Simulation summary

a photovoltaic cell's simulation (drift-diffusion, with HSE06's gap and AMSET on r2SCAN's bands) predicts that monoclinic CdZn2TeSe2 (Cc, No. 9) (light: lamp, lifetime: 1, gap: HSE06, bands: semilocal) has a PV cell efficiency (lamp illumination) of 30.5 %, a Voc under lamp light of 0.86 V, a short-circuit current density Jsc normalized to lamp irradiance of 454 mA/W and a fill factor under lamp illumination of 78 %.